MgHgZn2S4 (space group P3m1)
functional: PBEsol
formation energy from the elements: -0.79 eV atom⁻¹